Simulation summary

Ga3AsS3 (Cm) by DFT (r2SCAN) (remark: signs depend on the cell's orientation) → piezoelectric stress coefficient (e11) 0.05 C/m², piezoelectric stress coefficient (e12) 0.14 C/m², piezoelectric stress coefficient (e13) 0.00 C/m², piezoelectric stress coefficient (e15) 0.07 C/m², piezoelectric stress coefficient (e24) 0.26 C/m², piezoelectric stress coefficient (e26) 0.19 C/m²
LaTi₂O₅ (Pmmn) by DFT (r2SCAN) → energy above hull 62 meV/atom, cohesive energy 6.87 eV/atom, density 4.85 g/cm³
CdHgZn₄S₆ (P3m1) by hybrid DFT (HSE06) → calculated band gap 1.81 eV
Ta₃Fe₈Pt (R3m) by DFT (r2SCAN) → states at the Fermi level 0.75 per eV per atom